compound & space group & case & functional & remark & ω$_{max}$(Γ) [cm^-1] \\
\hline
ordered NaCdP$_{0.5}$Sb$_{0.5}$ & #160 & - & DFT-r2SCAN & without LO-TO splitting & 266 \\
BaCu4As2 & Cmmm & - & DFT-PBEsol & without LO-TO splitting & 255 \\
copper(II) metasilicate & #51 & -3% uniaxial strain along [010] & r²SCAN+D3(BJ) & not the ground state; without LO-TO splitting & 1095 \\
Co$_2$NiAl & #123 & at 12 GPa & BEEF-vdW & without LO-TO splitting & 379 \\
NbMoN & P4/nmm & +2% biaxial strain in the (001) plane, other dimensions held & DFT-PBEsol & without LO-TO splitting & 577 \\
AgCuVO$_4$ & #82 & - & DFT-r2SCAN & without LO-TO splitting & 807 \\
Hf2ZrTiN4 & Cmmm & - & DFT-PBEsol & without LO-TO splitting & 579 \\
ZnMnF$_6$ & #148 & - & r²SCAN+U & without LO-TO splitting & 630 \\
RuCoNiAl$_3$ & #99 & +1% biaxial strain in the (110) plane & DFT-PBEsol & without LO-TO splitting & 382 \\
KHg$_2$AlS$_4$ & #23 & at 0.5 GPa & DFT-r2SCAN & without LO-TO splitting & 438 \\
SnSSe & #164 & - & HSE06+D3(BJ) & without LO-TO splitting & 348 \\
trisodium antimonate & #218 & - & MACE-MPA-0 (machine-learned potential) & without LO-TO splitting & 716 \\
Li$_2$SrSe$_2$ & #164 & - & PET-OMat-S (machine-learned potential) & without LO-TO splitting & 344 \\
downeyite (selenious anhydride) & - & - & r²SCAN+D3(BJ) & without LO-TO splitting & 943 \\
AgGaTeSe & #24 & - & r²SCAN+rVV10 & without LO-TO splitting & 230 \\
YPd & Cmcm & +2.4% uniaxial strain along [010], other dimensions held & DFT-HSE06 & without LO-TO splitting & 154 \\